Simulation summary

1. Co5Mn3 in Pmm2, No. 25: PBEsol (remark: another spin order may be lower) total spin moment 2.70 μB per formula unit
2. PbTiN2 in P-6m2, No. 187: PBEsol (remark: another spin order may be lower) total spin moment 0.99 μB per formula unit
3. NaCa3SbTe5 in Cm: r2SCAN total spin moment 0.00 μB per formula unit
4. CsTe4 in P21/c, No. 14: r²SCAN+rVV10 total spin moment 0.00 μB per formula unit
5. GdTe2O5Cl in P4/nmm: r²SCAN+rVV10 total spin moment 0.00 μB per formula unit
6. Ca5Rh6Ge6 in Im-3m, No. 229: r2SCAN total spin moment 0.00 μB per formula unit
7. UOF2 in P63/mmc, No. 194: r²SCAN+rVV10 total spin moment 0.00 μB per formula unit
8. LiReIr4Zn2 in P-6m2: PBE total spin moment 0.00 μB per formula unit
9. Rb2GeS2 in P21/m, No. 11: r²SCAN+rVV10 total spin moment 0.00 μB per formula unit
10. Ni7Rh8Al in P-42m, No. 111: r2SCAN total spin moment 10.34 μB per formula unit
11. MgAl3 in P4/mmm: r2SCAN total spin moment 0.00 μB per formula unit
12. Ga2SiS2 in R3m, No. 160: r²SCAN+D4 total spin moment 0.00 μB per formula unit